DFT results

amorphous HfSiO4, Ta on Hf's site | hybrid DFT (HSE06) (remark: this method failed its lab check; a learned potential made the glass) | σ of ε(+1/0) − E$_{VBM}$ over sites 0.43 eV | σ of ε(0/-1) − E$_{VBM}$ over sites 0.34 eV | σ of ε(+1/-1) − E$_{VBM}$ over sites 0.33 eV
amorphous SiN$_{1.333}$, W$_\text{Si}$ | hybrid DFT (HSE06) (remark: this method failed its lab check in oxides; a learned potential made the glass) | σ of ε(+2/+1) − E$_{VBM}$ over sites 0.50 eV | σ of ε(+1/0) − E$_{VBM}$ over sites 0.38 eV | σ of ε(0/-1) − E$_{VBM}$ over sites 0.35 eV | σ of ε(+1/-1) − E$_{VBM}$ over sites 0.28 eV
amorphous Al$_2$O$_3$, Na$_\text{i}$ | hybrid DFT (HSE06) (remark: this method failed its lab check; a learned potential made the glass; the carrier often lies away from the defect) | σ of ε(+1/0) − E$_{VBM}$ over sites 0.24 eV
amorphous Al$_2$SiO$_5$, Ag$_\text{i}$ | hybrid DFT (HSE06) (remark: this method failed its lab check; a learned potential made the glass; HSE06 spreads holes too much in silica; the carrier often lies away from the defect) | σ of ε(+2/+1) − E$_{VBM}$ over sites 0.31 eV
amorphous LaAlO$_3$, V$_\text{O}$ | hybrid DFT (HSE06) (remark: this method failed its lab check; a learned potential made the glass) | σ of ε(+2/+1) − E$_{VBM}$ over sites 0.67 eV | σ of ε(+1/0) − E$_{VBM}$ over sites 0.73 eV | σ of ε(0/-1) − E$_{VBM}$ over sites 0.23 eV | σ of ε(-1/-2) − E$_{VBM}$ over sites 0.33 eV | σ of ε(+2/0) − E$_{VBM}$ over sites 0.63 eV | σ of ε(0/-2) − E$_{VBM}$ over sites 0.14 eV
amorphous HfO2, Se on Hf's site | hybrid DFT (HSE06) (remark: this method failed its lab check; a learned potential made the glass) | σ of ε(+2/+1) − E$_{VBM}$ over sites 0.32 eV | σ of ε(+1/0) − E$_{VBM}$ over sites 0.18 eV | σ of ε(0/-1) − E$_{VBM}$ over sites 0.36 eV | σ of ε(+2/0) − E$_{VBM}$ over sites 0.18 eV
amorphous GeO2, Ru on Ge's site | hybrid DFT (HSE06) (remark: this method failed its lab check; a learned potential made the glass; often metastable) | σ of ε(-1/-2) − E$_{VBM}$ over sites 0.23 eV
amorphous Al$_2$HfO$_5$, Ge$_\text{Al}$ | hybrid DFT (HSE06) (remark: this method failed its lab check; a learned potential made the glass) | σ of ε(+1/0) − E$_{VBM}$ over sites 0.38 eV | σ of ε(0/-1) − E$_{VBM}$ over sites 0.38 eV | σ of ε(+1/-1) − E$_{VBM}$ over sites 0.18 eV
amorphous ZrO2, Sb on Zr's site | hybrid DFT (HSE06) (remark: this method failed its lab check; a learned potential made the glass) | σ of ε(+1/0) − E$_{VBM}$ over sites 0.21 eV | σ of ε(0/-1) − E$_{VBM}$ over sites 0.35 eV | σ of ε(+1/-1) − E$_{VBM}$ over sites 0.26 eV
amorphous La$_2$Hf$_2$O$_7$, Cl$_\text{i}$ | hybrid DFT (HSE06) (remark: this method failed its lab check; a learned potential made the glass) | σ of ε(0/-1) − E$_{VBM}$ over sites 0.31 eV
amorphous Si$_4$N$_2$O$_5$, Fe$_\text{Si}$ | hybrid DFT (HSE06) (remark: this method failed its lab check in oxides; a learned potential made the glass; HSE06 spreads holes too much in silica) | σ of ε(0/-1) − E$_{VBM}$ over sites 0.47 eV | σ of ε(-1/-2) − E$_{VBM}$ over sites 1.00 eV